Calculated properties

Q: What does r2SCAN+rVV10 give for Sn2Ge2Se3Te [Pm, no. 6]?
A: The conventional cell volume is 215.7 Å³, the number of atoms in the cell is 8 and the volume per atom is 26.96 Å³.

Task: estimate the DFT (PBEsol) result for BaAu2 [P6/mmm].
Answer: unit cell volume 81.57 Å³ and number of formula units Z 1

Task: estimate the DFT (PBEsol) result for AlMgIr2 [P4/mmm, no. 123].
Answer: volume of the conventional unit cell 55.44 Å³, number of formula units Z 1 and volume per atom 13.86 Å³

Task: estimate the r2SCAN+rVV10 result for Sn3Zn3P4 [P-1, no. 2].
Answer: unit cell volume 1870 Å³ and number of formula units Z 8

Task: estimate the r2SCAN meta-GGA result for Ag3In2 [P-3m1].
Answer: conventional cell volume 105.6 Å³ and number of formula units Z 1

Q: What does rigid-ion Morse (force field) give for titanium dioxide [C2221, no. 20]?
A: The cell volume is 558.6 Å³, the number of formula units Z is 8 and the volume per atom is 23.27 Å³.

Q: What does SevenNet-l3i5 (machine-learned potential) give for NiZr2GeSi [C2/m, no. 12]?
A: The cell volume V is 331.6 Å³ and the number of atoms in the cell is 20.

Q: What does r2SCAN meta-GGA give for In4AsBi3 [R3m, no. 160]?
A: The volume of the conventional unit cell (hexagonal axes, Z = 3) is 862.0 Å³ and the volume per atom is 35.92 Å³.

Task: estimate the DFT (PBEsol) result for InGaO3 [R3c].
Answer: volume of the unit cell (hexagonal axes) 331.9 Å³ and number of atoms in the cell 30

Task: estimate the rigid-ion Morse (force field) result for alpha-cristobalite silica [P41212, no. 92].
Answer: unit cell volume (12 atoms) 159.4 Å³

Q: What does mBEEF give for HfTiAg10 [I4/mmm]?
A: The unit cell volume is 421.7 Å³ and the number of formula units Z is 2.

Task: estimate the PET-MAD-S 1.6 (machine-learned potential) result for CuPt [P-6m2, no. 187].
Answer: unit-cell volume (2 atoms) 27.38 Å³ and volume per atom 13.69 Å³

Task: estimate the PET-OMat-S (machine-learned potential) result for W3Ni [Pm-3n].
Answer: cell volume V (8 atoms) 119.4 Å³

Task: estimate the r2SCAN+rVV10 result for SnZr2S6 [P-31m, no. 162].
Answer: cell volume V (Z = 1) 208.6 Å³

Q: What does r2SCAN meta-GGA give for AuAl [P213]?
A: The unit-cell volume (Z = 4) is 132.3 Å³.

Q: What does SG4 give for ScAlSe2Te [Imm2]?
A: The cell volume V (Z = 2) is 247.6 Å³.